Computed values

Calculations on Rh4MnHf5 in P4/mmm, tetragonal with r²SCAN yield a theoretical band gap of 0.00 eV.

Calculations on CuMg2Y2 in Ibam, orthorhombic with r²SCAN yield a bulk modulus of 48 GPa.

With r2SCAN+U, we obtain for Ba2GdUO6 in Fm-3m a nearest neighbours (U–O) of 2.14 Å, a nearest neighbours (Gd–O) of 2.26 Å and a nearest neighbours (Ba–O) of 3.12 Å.

With r²SCAN, we obtain for Ga2Fe3Mn4 in P-1, triclinic a bulk modulus of 104 GPa.

With r²SCAN, we obtain for Hf3PuCe2N6 in C2/m, monoclinic an electrons per atom (filled shells, Ce 5d) of 1.9, a band centre from the Fermi level (filled shells, Ce 5d) of -3.15 eV, an electrons per atom (filled shells, Ce 4f) of 1.1, a band centre from the Fermi level (filled shells, Ce 4f) of -1.10 eV, an electrons per atom (filled shells, Pu 6d) of 1.7 and a band centre from the Fermi level (filled shells, Pu 6d) of -3.34 eV.

Calculations on a nanosheet of germanium phosphide (GeP) with HISS yield an ionization potential of 6.51 eV.

With r2SCAN+U, we obtain for CaCo2O2(PO4)2 in Fddd a volume of 10.6 Å³ per atom.

With optB86b-vdW, we obtain for Zn2CsRbP2 in P-3m1, trigonal (remark: without LO-TO splitting) a highest zone-center phonon frequency of 307 cm⁻¹.

With r²SCAN, we obtain for triclinic rubidium niobate a bulk over shear modulus of 2.07, a longitudinal sound speed of 4.14 km/s, a transverse sound speed of 2.24 km/s, a mean sound speed of 2.50 km/s, a Debye temperature of 287 K and a minimum lattice thermal conductivity of 0.71 W/(m K).

Calculations on TlSe-type InGaTe2 in I4/mcm with HSE06 yield a theoretical band gap with spin-orbit coupling of 0.00 eV.

Calculations on InLiAs in P-3m1, trigonal with HSE06 yield a theoretical band gap of 0.44 eV.

Calculations on ZrBaGeO5 in C2/c, monoclinic with r²SCAN yield a gap slope with pressure of 28.8 meV/GPa, a theoretical gap slope with log volume of -3.11 eV, a theoretical least direct gap slope with log volume of -2.74 eV and a hydrostatic bulk modulus of 108 GPa.

With r2SCAN+rVV10, we obtain for La4SrSe5 in C2/m, monoclinic an interband ε2 (3 eV) of 1.4 and an interband ε2 (5 eV) of 7.5.

Calculations on BeBa4Si2N6 in Fddd, orthorhombic (NSP calculation) with r2SCAN+rVV10 yield a density of 5.38 g/cm³ and a cohesive energy of 5.06 eV/atom.

Calculations on the (010) surface plane of AuPdF5 in P-1, triclinic (terminated by a half-occupied layer of Au, with F beneath) with r²SCAN yield a surface energy of 0.35 J/m².

Calculations on electrons in Ba2CaSnTe4 in P2/m with HSE06 with spin–orbit coupling yield a Seebeck coefficient at 300 K (doping 1e+18 per cm³) of -490 μV/K, a Seebeck coefficient at 300 K (doping 1e+19 per cm³) of -295 μV/K, a Seebeck coefficient at 300 K (doping 1e+20 per cm³) of -123 μV/K and a Seebeck coefficient at 300 K (doping 1e+21 per cm³) of -37 μV/K.

Calculations on Th4SiPTe2 in P2/m with r2SCAN+rVV10 yield a states at Fermi level with spin-orbit coupling of 0.64 per eV per atom.

With r2SCAN+rVV10, we obtain for the (102) surface plane of Cd3HgTe4 in I-42m, tetragonal (Cd3HgTe4-terminated, with Cd3HgTe4 beneath) a theoretical gap at face of 0.74 eV.

Calculations on BiDyTe3 in R3m, rhombohedral with r2SCAN+rVV10 yield a volume of 34.4 Å³ per atom.

With r2SCAN+rVV10, we obtain for RuSe2(100) [Pa-3] covered by Te(10-10) [P3121] a work of separation of 0.948 J/m², a shortest distance across of 2.57 Å and an interface dipole of -0.209 eV.

Calculations on AgCsSiAs2 in Cmme, orthorhombic with r2SCAN+rVV10 yield an energy above hull of 8 meV/atom, a cohesive energy of 3.33 eV/atom and a density of 4.87 g/cm³.

Calculations on AgAlO3 in Pmma with r²SCAN yield a net magnetic moment of 0.00 μB per atom.

With Meep, on r2SCAN, we obtain for Pd4Au3 in Immm a wire-grid extinction ratio at 365 nm of 23.1 dB and a wire-grid transmittance at 365 nm of 66 %.

With MACE-MPA-0 (machine-learned potential), we obtain for PtNi2Si4 in R-3m (at 9 GPa) a lowest optical phonon at the zone centre (negative if imaginary) of 86.65 cm⁻¹.

Calculations on 7M-calcium pyrotantalate with HSE06, corrected for spin-orbit coupling yield a theoretical least direct gap of 4.89 eV.

Calculations on AlZnLa in P63mc, hexagonal with PBEsol (remark: doubtful: the average over energy may be far from the value at the Fermi level itself, and can even change the other way) yield a density of states within about 0.2 eV of the Fermi level of 0.267 states/eV per atom.

Calculations on NiSr2Si2 in P21/m, monoclinic with r²SCAN yield a formation energy of -0.47 eV per atom.

With r2SCAN with the coupling to phonons, we obtain for ZrSc4P5 in P63/mmc, hexagonal (spin-orbit: if heavy) a Sommerfeld coefficient γ in r2SCAN, with any correction for spin-orbit coupling of 14.07 mJ/(mol K²).

With r²SCAN, we obtain for the (100) surface plane of CuBaSi in P213, cubic (Cu-terminated, with Ba beneath) a tensile surface stress averaged over directions of 0.5 N/m.

Calculations on Ge3C in P-3m1, trigonal with PBEsol yield a lowest optical phonon at the zone centre (negative if imaginary) of 44.24 cm⁻¹.

Calculations on Sr2TeS in P4/mmm, tetragonal with r2SCAN+rVV10 yield a nearest neighbours (Sr–S) of 3.19 Å and a nearest neighbours (Sr–Te) of 3.19 Å.

Calculations on Pb3HgSe4 in P4/mmm with WC yield a theoretical band gap of 0.00 eV.